Calculated properties

Compound & Symmetry & Functional & Result \\
\hline
L21 MnNi2Ge & - & DFT (PBEsol) & unit cell volume 187.0 Å³; number of atoms in the cell 16 \\
AuAgO8Br2 & R3m & PBE+D3(BJ) & unit cell volume (hexagonal axes, 36 atoms) 937.9 Å³; volume per atom 26.05 Å³ \\
K5H4Br & Immm & DFT (r2SCAN) & volume of the conventional unit cell (20 atoms) 525.9 Å³ \\
ZnHg3V4O14 & C2 & DFT (PBEsol) & unit-cell volume 613.9 Å³; number of atoms in the cell 44 \\
Ti5Nb5Ge6 & Amm2 & DFT (r2SCAN) & unit cell volume (Z = 2) 537.6 Å³ \\
Zn2ScInAl2O8 & C2/m & MACE-MPA-0+D3(BJ) (machine-learned potential) & volume of the unit cell (Z = 2) 310.0 Å³ \\
NiInSn & Ima2 & hybrid DFT (HSE06) & cell volume V 221.0 Å³; number of formula units Z 4; volume per atom 18.42 Å³ \\
Au2BiInO4 & P-3m1 & DFT (r2SCAN) & cell volume V (8 atoms) 132.1 Å³ \\
PdPt & Cmmm & PET-OMat-S (machine-learned potential) & volume of the conventional unit cell (12 atoms) 186.7 Å³ \\
ZrMoS4 & Pmmn & r2SCAN+rVV10 & volume of the unit cell 240.7 Å³; number of atoms in the cell 12 \\
NaLaTi2O6 & Cmmm & DFT (r2SCAN) & cell volume (Z = 2) 232.7 Å³ \\
NbSn2Te6 & C2/m & rev-vdW-DF2 & conventional cell volume (Z = 2) 544.8 Å³ \\
GaAlSe3 & Pmn2_1 & MACE-MPA-0+D3(BJ) (machine-learned potential) & conventional cell volume 258.5 Å³; number of formula units Z 2; volume per atom 25.85 Å³ \\
LiBaCl3 & Ama2 & DFT (r2SCAN) & unit-cell volume 511.4 Å³; number of formula units Z 4 \\
ordered Sn0.25Ge0.75 & P3m1 & DFT-LDA & unit cell volume (4 atoms) 99.94 Å³ \\
α′-Ag3In & Pm-3m & SevenNet-l3i5 (machine-learned potential) & unit-cell volume (4 atoms) 76.37 Å³; volume per atom 19.09 Å³ \\
CuZn7Al7GeP8S8 & Cm & r2SCANh & unit cell volume (64 atoms) 1270 Å³; volume per atom 19.84 Å³ \\
CuAu7 & Fm-3m & DFT (r2SCAN) & conventional cell volume (Z = 4) 542.4 Å³; volume per atom 16.95 Å³ \\
LiBaP & P-6m2 & r2SCAN+rVV10 & unit cell volume 75.27 Å³; number of atoms in the cell 3 \\
PdBrCl & P-1 & r2SCAN+rVV10 & cell volume V 149.6 Å³; number of atoms in the cell 6 \\
Cu2BrI & P4_2cm & PBEsol+D3(BJ) & conventional cell volume 186.9 Å³; number of formula units Z 2 \\
K2Hf2Br5Cl & Amm2 & DFT (PBEsol) & volume of the conventional unit cell 572.6 Å³; number of formula units Z 2 \\
Bi5Sb3 & R3m & r2SCAN+rVV10 & unit-cell volume (hexagonal axes) 813.3 Å³; number of atoms in the cell 24 \\
Cs2Ge2SiO7 & C2/c & r2SCAN+rVV10 & cell volume V 829.9 Å³; number of atoms in the cell 48 \\
Ge3C & P3m1 & PET-OMAD-S (machine-learned potential) & unit cell volume (Z = 1) 67.52 Å³ \\
NbV3Au2 & Amm2 & DFT (r2SCAN) & unit-cell volume 184.6 Å³; number of formula units Z 2 \\
ScMoO2 & P2/c & DFT (r2SCAN) & cell volume 106.4 Å³; number of formula units Z 2 \\
In3Al3N2As4 & P3m1 & revPBE+D3(BJ) & volume of the conventional unit cell 248.4 Å³; number of formula units Z 1; volume per atom 20.70 Å³ \\
BaMn2Ge2 & I4/mmm & DFT (PBEsol) & cell volume 201.7 Å³; number of formula units Z 2 \\
Y2TiO5 & P21/m & r2SCAN+rVV10 & unit cell volume 211.7 Å³; number of atoms in the cell 16 \\
HfNbC & R3m & optB88-vdW & conventional cell volume (hexagonal axes, 9 atoms) 137.4 Å³; volume per atom 15.27 Å³ \\
HfVSb & I4/mmm & DFT-LDA & conventional cell volume 219.1 Å³; number of formula units Z 4 \\